First-principles data

GaGeBr (Cmcm) was studied in r²SCAN+rVV10, where its volume equals 26.5 Å³ per atom.